[PET-OMAD-S (machine-learned potential)] KNaZnCdBiSb in P3m1, No. 156: cell volume = 174.3 Å³, number of formula units Z = 1
[r2SCAN meta-GGA] NiAs-type VP in P63/mmc: unit cell volume (Z = 2) = 55.96 Å³
[r2SCAN meta-GGA] O3-sodium titanium disulfide: volume of the unit cell (hexagonal axes, 12 atoms) = 220.2 Å³
[SevenNet-l3i5 (machine-learned potential)] MoFeB2 in Pmc21: unit cell volume (8 atoms) = 75.12 Å³, volume per atom = 9.390 Å³
[mBEEF] Cs2ZrF6 in P-3m1: cell volume = 184.0 Å³, number of formula units Z = 1
[r2SCAN+rVV10] ZnSnS in P2_1, No. 4: volume of the conventional unit cell (Z = 26) = 1935 Å³
[HSE06 hybrid DFT] CdAlAsTe in R3m, No. 160: volume of the conventional unit cell (hexagonal axes) = 339.4 Å³, number of atoms in the cell = 12
[PET-OMAD-S (machine-learned potential)] CdZn3W4Se16 in P2, No. 3: cell volume (24 atoms) = 537.9 Å³
[r2SCAN+rVV10] Ga2GeSb in Pm, No. 6: cell volume = 1781 Å³, number of atoms in the cell = 72, volume per atom = 24.74 Å³
[r2SCAN meta-GGA] YIn2AlN4 in Cmmm: unit cell volume = 192.5 Å³, number of formula units Z = 2, volume per atom = 12.03 Å³
[r2SCAN+U] TlPbY15Ni15O56 in C2/m: conventional cell volume = 1922 Å³, number of atoms in the cell = 176, volume per atom = 10.92 Å³
[r2SCAN+SOC] PtTeSe in P3m1, No. 156: conventional cell volume = 71.74 Å³, number of atoms in the cell = 3
[r2SCAN+U] NdCr19O48 in P1, No. 1: conventional cell volume = 988.0 Å³, number of atoms in the cell = 68
[DFT (PBE)] Al3AsSb2 in P3m1, No. 156: unit cell volume (6 atoms) = 167.8 Å³
[r2SCAN meta-GGA] Nb10C7 in C2/m, No. 12: unit cell volume (Z = 2) = 442.7 Å³
[HSE06 hybrid DFT] ordered Sn0.5Ge0.5N in I-42d, No. 122: cell volume V (16 atoms) = 228.8 Å³
[r2SCAN meta-GGA] Ca2Ag3Ge2 in C2/m: volume of the conventional unit cell = 296.7 Å³, number of atoms in the cell = 14
[PET-OMat-S (machine-learned potential)] Pb3Cd2S5 in I4/mmm: cell volume V (20 atoms) = 495.7 Å³
[DFT (PBEsol)] ordered SrS0.25Se0.75 in Pmmm, No. 47: conventional cell volume = 231.6 Å³, number of atoms in the cell = 8
[PET-OMat-S (machine-learned potential)] Zr6FeNi in Fmmm, No. 69: unit cell volume = 626.0 Å³, number of formula units Z = 4
[r2SCAN+U+rVV10] KMnVCl6 in P312, No. 149: unit cell volume = 239.4 Å³, number of formula units Z = 1, volume per atom = 26.60 Å³
[MS1] BaPtSn2Si in I4mm, No. 107: unit-cell volume (Z = 2) = 241.2 Å³
[EAM (force field)] Ta3W4Mo in Pmm2, No. 25: unit cell volume = 136.9 Å³, number of formula units Z = 1
[r2SCAN+rVV10] CrRh2 in Cmcm, No. 63: unit cell volume = 153.8 Å³, number of formula units Z = 4, volume per atom = 12.81 Å³
[DFT (PBE)] LiYAs2 in P4/nmm, No. 129: cell volume = 158.2 Å³, number of formula units Z = 2
[rMS-RPBEl] tin(IV) sulfide (SnS2) in Pbcn, No. 60: unit cell volume (12 atoms) = 275.9 Å³
[r2SCAN meta-GGA] KLaTe2 in R-3m: volume of the conventional unit cell (hexagonal axes, 12 atoms) = 471.5 Å³
[r2SCAN meta-GGA] CeGa in Cmcm, No. 63 (remark: doubtful: the cell isn't fully relaxed): unit cell volume = 209.6 Å³, number of atoms in the cell = 8
[HSE06 hybrid DFT] Ti2Ta3WC3 in P3m1, No. 156: unit-cell volume = 118.3 Å³, number of atoms in the cell = 9
[DFT (PBEsol)] CaLiBi in I4/mmm, No. 139: unit cell volume = 322.8 Å³, number of atoms in the cell = 12, volume per atom = 26.90 Å³
[BLYP] LiAu2 in Fd-3m, No. 227: cell volume V (24 atoms) = 503.7 Å³
[r2SCANh] Lu3Ta2O9(OH) in Pc, No. 7: unit cell volume = 372.5 Å³, number of formula units Z = 2